First-principles data

non-crystalline Zr-Y-Mg-Nb-O (cation ratio Zr:Y:Mg:Nb = 54:26:11:9); r²SCAN+rVV10 (remark: a learned potential made the glass); density (d) 5.268 g/cm3; Young's modulus of elasticity 134.998 GPa; mean cation coordination number 6.408; average nearest-neighbor bond length 2.166 Å; per-atom formation energy -3.598 eV per atom
Heusler YMgZn2; DFT (r2SCAN); theoretical density 5.19 g/cm3; formation energy with respect to competing phases -23 meV atom⁻¹; cohesive energy 2.56 eV per atom; DOS at the Fermi level 0.32 per eV per atom
Sc3IrAu2 in P4/mmm; DFT (r2SCAN) (remark: elastically unstable); theoretical density 10.8 g/cm3
WSi in P213; DFT (r2SCAN); theoretical density 12.26 g/cm3; formation energy with respect to competing phases 78 meV atom⁻¹; cohesive energy 6.48 eV per atom; DOS at the Fermi level 0.52 per eV per atom
SiB2O5 in C2221; r²SCAN+rVV10; theoretical density 2.35 g/cm3; formation energy with respect to competing phases 46 meV atom⁻¹; cohesive energy 6.67 eV per atom
YScZrB6 in P6mm; DFT (r2SCAN); theoretical density 4.96 g/cm3; formation energy with respect to competing phases 13 meV atom⁻¹; DOS at the Fermi level 0.25 per eV per atom
non-crystalline germanium-arsenic-tellurium-selenium (22 at.% Ge, 14 at.% As, 11 at.% Te and 53 at.% Se); r²SCAN+rVV10 (remark: a learned potential made the glass); mass per unit volume 4.42 g/cm3
non-crystalline Y-Sc-La-Zr-O (cation ratio Y:Sc:La:Zr = 40:29:17:14); r²SCAN+rVV10 (remark: a learned potential made the glass); density (d) 5.093 g/cm3; Young's modulus of elasticity 115.688 GPa; mean cation coordination number 6.162; average nearest-neighbor bond length 2.252 Å; per-atom formation energy -3.786 eV per atom
amorphous Ge36Te35Se29; r²SCAN+rVV10 (remark: a learned potential made the glass); mass per unit volume 4.92 g/cm3
non-crystalline Si30.4Ca7.2Y4.6O23.7N34.1; r²SCAN+rVV10 (remark: a learned potential made the glass); mass per unit volume 3.18 g/cm3
NaIn(AsO4)F in C2/c; DFT (r2SCAN); theoretical density 4.58 g/cm3
TiNi3Al2 in P4/mmm; DFT (PBEsol); theoretical density 6.320 g/cm3; average nearest-neighbor distance 2.488 Å; lattice parameter along the a axis 2.832 Å; unit cell dimension c 9.103 Å; average of the 8 shortest interatomic distances from the Ni site 2.514 Å
Mo2S5 (dimolybdenum pentasulfide) in P1; r²SCAN+rVV10; theoretical density 4.25 g/cm3; formation energy with respect to competing phases 10 meV atom⁻¹; cohesive energy 4.75 eV per atom
TaAlB in Cmcm; DFT (r2SCAN); theoretical density 9.73 g/cm3; formation energy with respect to competing phases 58 meV atom⁻¹; cohesive energy 6.46 eV per atom; DOS at the Fermi level 0.32 per eV per atom
Y5GaSe5 in C2/m; DFT (r2SCAN); theoretical density 5.15 g/cm3; formation energy with respect to competing phases 31 meV atom⁻¹; cohesive energy 5.19 eV per atom; DOS at the Fermi level 0.10 per eV per atom
Cu2HgSiSe3S in Cm; DFT (r2SCAN); theoretical density 5.99 g/cm3; formation energy with respect to competing phases 11 meV atom⁻¹; cohesive energy 3.32 eV per atom
Ti6GaSb in Pm-3; DFT (r2SCAN); theoretical density 5.83 g/cm3; formation energy with respect to competing phases 18 meV atom⁻¹; cohesive energy 4.56 eV per atom; DOS at the Fermi level 0.97 per eV per atom
Hg2TaNbO6 in Ima2; DFT (r2SCAN); theoretical density 8.42 g/cm3; formation energy with respect to competing phases 1 meV atom⁻¹; cohesive energy 5.45 eV per atom
amorphous Si–Ti–Ta–O–N (29.3 at.% Si, 2.7 at.% Ti, 1.7 at.% Ta, 62.3 at.% O and 4 at.% N); a learned potential; mass per unit volume 2.547 g/cm3; number density (ρ_N) 66.448 atoms/nm³; mean cation coordination number 4.059
Sc2AsS in P4/mmm; DFT (r2SCAN); theoretical density 4.27 g/cm3; formation energy with respect to competing phases 3 meV atom⁻¹; cohesive energy 5.33 eV per atom; DOS at the Fermi level 0.35 per eV per atom
Ba3LaBi2O9 in P-3m1; DFT (r2SCAN); theoretical density 7.18 g/cm3
Ti5IrZn4 in P4/mmm; DFT (r2SCAN) (remark: elastically unstable); theoretical density 7.61 g/cm3
ZnCdH4F8 in F222; hybrid DFT (HSE06); theoretical density 4.110 g/cm3; average nearest-neighbor distance 1.291 Å; lattice parameter along the a axis 5.456 Å; cell length b 9.615 Å; unit cell dimension c 10.28 Å; average of the 8 shortest interatomic distances from the Zn site 2.198 Å
CaLuThB3N6 in P-1; DFT (r2SCAN); theoretical density 6.78 g/cm3; formation energy with respect to competing phases 20 meV atom⁻¹; cohesive energy 6.53 eV per atom